At the MACE-MPA-0 (machine-learned potential) level, wurtzite CdSe (+4.5% shear strain between [0001] and [11-20]) shows an energy relative to the unstrained cell of 2.154 meV/atom and a shear stress of 0.507 GPa. At the WC level, TiIn₂F₆ in P3̄m1 (+2.4% uniaxial strain along [1-100], other dimensions held) shows an energy relative to the unstrained cell of 1.363 meV/atom and a uniaxial stress, positive in tension of 1.108 GPa.